First-principles data

When In2Al2Se3Te (Pm) is calculated with rev-vdW-DF2, the effective mass of electrons is 0.18 m₀.